Simulation summary

[DFT-r2SCAN] Cu3Ga in #194: D(EF) = 0.30 per eV per atom
[DFT-r2SCAN] Ni6IrPd in #123: D(EF) = 1.13 per eV per atom
[DFT-r2SCAN] HfTiNi4 in #216: D(EF) = 0.83 per eV per atom
[DFT-r2SCAN] PdPt2AgB in #123: D(EF) = 0.11 per eV per atom
[DFT-r2SCAN] VP (vanadium monophosphide) in #62: D(EF) = 0.36 per eV per atom
[DFT-r2SCAN] BaLaMg2Ru in #123: D(EF) = 0.79 per eV per atom
[DFT-r2SCAN] HfZr2InB in P4/mmm: D(EF) = 0.51 per eV per atom
[DFT-r2SCAN] Y2CuSi2 in C2/m: D(EF) = 0.41 per eV per atom